First-principles data

InGaAl2N4 (indium gallium aluminum nitride) (Cm) / DFT-LDA / conventional cell volume: 186.7 Å³ / number of formula units Z: 2
Cs3Ga2S4 (cesium gallium sulfide) (C2/c) / r2SCAN+rVV10 / conventional cell volume: 1159 Å³ / number of formula units Z: 4
HfTiO4 (hafnium titanium oxide) (I41md) / r²SCAN / conventional cell volume (24 atoms): 275.5 Å³
Ti-Pd-Cu compound Ti2PdCu (P4/mmm) / r²SCAN / conventional cell volume (Z = 1): 59.74 Å³